formula & space group & case & functional & intragranular κ_lat along the a axis (grain size 100 nm) [W m⁻¹ K⁻¹] & single-grain lattice thermal conductivity κl (b axis, 100 nm grain) [W m⁻¹ K⁻¹] & single-grain lattice thermal conductivity κl (c axis, 100 nm grain) [W m⁻¹ K⁻¹] \\
\hline
W3MoSe4S4 & P3m1 & absolute temperature 300 K & r2SCAN+rVV10 & 32 & 32 & 0.41 \\